Calculated properties

We ran r2SCAN meta-GGA on the (103) surface plane of Ba$_3$Ru$_2$O$_7$ in I4/mmm, tetragonal (O termination above Ba and RuO) and found that its work function is 2.55 eV.

We ran HSE06 hybrid DFT on Al3As2Sb in P-3m1 and found that its theoretical band gap is 0.00 eV.

When the point defect Zn$_{Ge}$ in rhombohedral germanium monotelluride (in the growth that favours it most) is calculated with r2SCAN+rVV10 with HSE06 band edges (remark: further charges may be stable), the formation energy with Fermi level in mid gap is 0.62 eV.

We ran r2SCAN meta-GGA on Y$_2$Ta$_2$C$_3$ in C2/m, monoclinic and found that its states at the Fermi level is 0.43 per eV per atom.